First-principles data

## ZnSO4 (Pnma), (100) surface, ending in half a plane of Zn over 3 O
r²SCAN results
surface energy: 0.7 J/m^2

## AlB2-type CaSi2 (P6/mmm), at 10 GPa
WC results
density of electronic states g(E) within roughly 0.2 eV on either side of the Fermi level: 0.459 states/eV per atom
avg. Fermi velocity vF: 6.331 10⁵ m/s

## amorphous Si0.56Ge0.24Na0.15B0.05O1.75
r²SCAN results
remark: a learned potential made the glass
static relative permittivity εr: 5.121

## La2SiO5(010)/KBr(100)
r2SCAN+rVV10 results
work of separation W_sep: 0.67 J/m^2
shortest nearest-neighbor distance across the interface: 2.58 angstrom
interface dipole potential: 0.36 eV

## trivanadium heptoxide (Pmmn), at 300 K
r2SCAN+U+rVV10 results
median phonon group velocity (heat-carrying modes, κ_max direction): 3.1 km s⁻¹
median phonon lifetime (heat-carrying modes, κ_max direction): 9.1 ps

## MgSb2O4 (P42/mbc)
HSE results
calculated minimum direct energy gap: 3.34 eV

## P63/mmc Cr2AlC(0001) on Cmc21 Gd3GaO6(110)
r2SCAN+rVV10 results
remark: this method failed a lab check: work of separation
work of separation W_sep: 1.81 J/m^2

## AuGaTe2 (Ibam)
r²SCAN results
mass per unit volume: 7.10 g/cc
E_compound − E_competing phases: -18 meV atom⁻¹
cohesion energy: 2.99 eV atom⁻¹

## LiScSe2 (R-3m)
PET-OMAD-S (machine-learned potential) results
remark: without LO-TO splitting
highest-frequency Γ mode without LO–TO splitting: 317 cm-1

## CuZr (Cm)
r²SCAN results
shortest Zr nearest-neighbour distance: 2.664 angstrom
maximum first-shell bond length around zirconium: 3.340 angstrom

## MgHfPtZn (P42/mmc), +3.6% biaxial strain in the (001) plane
HSEsol+SOC results
remark: doubtful
strain-induced change in total energy: 29.57 meV atom⁻¹

## CuGa2 on Ge(110)
r2SCAN with HSE06 band edges results
remark: this method failed its lab check
n-SBH: 0.69 eV
p-SBH: -0.03 eV

## CaMnO2 (R-3m)
r2SCAN+U results
Vzz(Ca): -0.96 ×10²¹ V/m²
calcium electric field gradient (EFG) asymmetry parameter: 0.01
Ca quadrupolar coupling constant CQ (absolute value): 0.945 MHz
highest-frequency Ca NQR line: 0.203 MHz
Vzz(Mn): 1.16 ×10²¹ V/m²
manganese electric field gradient (EFG) asymmetry parameter: 0.13

## Ni2PtB3 (C2/m)
PET-OMat-S (machine-learned potential) results
aggregate shear-wave velocity VS: 2.491 km s⁻¹
elastic Debye temperature θD: 389.2 K

## P63mc InN(11-20) on F-43m VFeSb(110)
r2SCAN+rVV10 with HSE06 band edges results
valence band offset of the film with respect to the substrate: -0.68 eV
conduction band offset of the film with respect to the substrate: -1.44 eV

## ZrGaAl2 (I4/mmm)
r²SCAN results
first-neighbor distance r(Al–Al): 2.77 angstrom
closest Zr–Ga contact distance: 2.77 angstrom

## Hf3CoGa3Ge2 (P-62m)
r2SCAN+SOC results
spin part of the magnetisation: 0.11 T

## V2Si2O7 (P-1)
r2SCAN+U results
F_vib(50 K): 90 meV atom⁻¹
F_vib(100 K): 89 meV atom⁻¹
F_vib(200 K): 84 meV atom⁻¹
F_vib(298 K): 72 meV atom⁻¹
F_vib(600 K): 4 meV atom⁻¹
F_vib(1000 K): -137 meV atom⁻¹

## InAlO3 (P63/mmc), at 3 GPa
r²SCAN results
min. optical phonon freq. at Γ (imag. as negative): 97.50 cm-1

## Na2CuCrF7 (Pnma), (001) surface, ending in 2 F over NaCr, from the bulk band edges
r2SCAN+U results
E_vac − E_CBM: 4.5 eV

## TiVO4 (P21/c)
r2SCAN+U results
elastic stiffness C44: 168 GPa
elastic stiffness C55: 105 GPa
elastic stiffness C66: 210 GPa
elastic stiffness C15: 37.8 GPa
elastic stiffness C25: -13.1 GPa
elastic stiffness C35: 9.5 GPa

## Sr2Pd2Sn3 (C2/m)
r²SCAN results
ρλ along the worst axis: 24.0 ×10⁻¹⁶ Ω m²

## FeCuSb4 (P2/m)
r²SCAN results
elastic stiffness C46: 1.1 GPa

## Ca2MnGa3 (Cmcm)
r²SCAN results
first-neighbor distance r(Ga–Ga): 2.66 angstrom
closest Mn–Ga contact distance: 2.68 angstrom
closest Ca–Ga contact distance: 3.12 angstrom